Simulation summary

hexagonal BaGe3O4 (P-62c, #190) by hybrid DFT (HSE06) -> theoretical band gap 3.07 eV
TbSF (P4/nmm), interstitial F, in the growth that favours it most by r2SCAN with HSE06 band edges -> defect formation energy of the +1 charge state for EF at the valence band edge 1.53 eV, defect formation energy of the -1 charge state for EF at the valence band edge 4.45 eV
monoclinic TaAs2(100)/cubic Na2S(111) interface by r2SCAN+rVV10 -> shortest interatomic distance across the interface 2.62 angstrom, interface dipole (ID) 2.77 eV
cubic Ru2ZrSn (Fm-3m, #225), gap: HSE06, wavelength: 365, period: 100, width: 30, height: 150 by an index that was given by hand (remark: with an index that was given by hand) -> 365 nm transmittance as a wire-grid polarizer 58 %, film refractive index at 365 nm 4.02, thin-film extinction coefficient (k) at λ = 365 nm 2.49
tetragonal ScZr2P2 (P4/mbm, #127) by DFT (r2SCAN) -> Zr–P nearest-neighbor distance 2.69 angstrom, Sc–P nearest-neighbor distance 2.73 angstrom
tetragonal ThPd2Si2 (I4/mmm, #139) by PBEsol with spin–orbit coupling -> superconducting pairing gap 0.022 meV, London penetration length 48 nm, SC coherence length (ξ) 4100 nm, phonon-enhanced Sommerfeld coefficient 7.3 mJ/(K² mol of formula units), N(EF) for both spins 0.45 per eV per atom, plasma frequency 4.8 eV
hexagonal SrMg3Pd2 (P6/mmm, #191) by DFT (r2SCAN) -> ωp 4.81 eV, root-mean-square Fermi velocity 6.44 ×10⁵ m/s, resistivity–mean free path product (ρλ) 14.8 ×10⁻¹⁶ Ω m², minimum plasma energy ħω_p 4.09 eV, largest principal plasma frequency 6.00 eV, best-axis ρλ 10.1 ×10⁻¹⁶ Ω m²
InGaAs2 (Pmm2) by PET-OMat-S (machine-learned potential) (remark: doubtful: the cell is unstable against strain in DFT) -> shear modulus (VRH average) 15.08 GPa, VRH-averaged elastic modulus E 41.65 GPa, polycrystalline Poisson's ratio ν (Hill average) 0.381, vL (polycrystal) 3.503 km/s, polycrystalline shear wave velocity 1.535 km/s, elastic Debye temperature θD 185.0 K